Simulation summary

Within r2SCAN+rVV10, rock salt-type NbC(001) covered by Cu(001) is found to have a work of interfacial separation per unit area of 2.36 J m⁻², a work of adhesion Wad (at most 2γ_metal) of 2.36 J m⁻², a Young contact angle θY of 80 deg and a film–substrate separation of 2.10 Å.

CrTh2N4 (I4/mmm, tetragonal) was studied in DFT (PBEsol), where its ρ_calc equals 10.85 g cm⁻³, its formation energy ΔEcp relative to the most competing phases equals -15 meV atom⁻¹ and its N(EF) equals 0.31 per eV per atom.

Within vdW-DF3-opt2, Ru2PtNi (Cmmm, orthorhombic) is found to have a lowest q = 0 optical phonon frequency ν_opt (minus sign if imaginary) of 84.94 cm^-1.

SmOs2Si2 (I4/mmm, tetragonal) was studied in DFT (r2SCAN), where its color coordinate L* equals 68, its colour parameter a* equals 2, its CIELAB b* equals 1 and its chroma (C*ab) equals 2.

Within DFT (PBEsol), ordered AlAs0.75Sb0.25 (R3m, rhombohedral) (uniaxial [0001] strain of -1%) is found to have a me* of 0.32 m₀.

Within DFT (PBEsol), SnGeSeTe (R3m) (at 1 GPa) is found to have a cell volume per atom of 25.8 Å3/atom.

Within DFT (r2SCAN), MgRh2Ga5 (Immm) is found to have a spectral reflectance R(λ) at 450 nm of 51 %, a spectral reflectance R(λ) at 550 nm of 55 %, a spectral reflectance R(λ) at 633 nm of 58 % and a spectral reflectance R(λ) at 650 nm of 58 %.

V2Pt3Ir3 (P-6m2) was studied in DFT (r2SCAN), where its bulk resistivity at room temperature equals 37.7 μΩ-cm.

Ag4Hg3Sn2Se9 (P1) was studied in r2SCAN+rVV10, where its formation energy equals -0.25 eV/atom.

cubic Cr3B7O13Cl boracite (absolute temperature 300 K) was studied in r2SCAN+U, where its median phonon MFP for thermal transport equals 2.9 nm, its thermal-conductivity-weighted median phonon group velocity equals 2.9 km s⁻¹ and its median lifetime of the phonons responsible for heat conduction equals 0.93 ps.

PbLuCuSe3 (Cmcm, orthorhombic) was studied in DFT (r2SCAN), where its dE_g/dP equals 15.0 meV/GPa, its calculated band-gap deformation potential dE_g/d ln V equals -0.84 eV, its calculated volume deformation potential of the minimum direct band gap equals -1.14 eV and its bulk modulus equals 56.0 GPa.

Within hybrid DFT (HSE06), Y2CSe (R-3m, rhombohedral) is found to have a high-frequency dielectric constant ε∞ of 11.4, a RI of 3.37, a birefringence Δn of 0.278, a sub-bandgap reflectance of 0.294 and a clamped-ion polarisability of 15.0 Å³ per formula unit.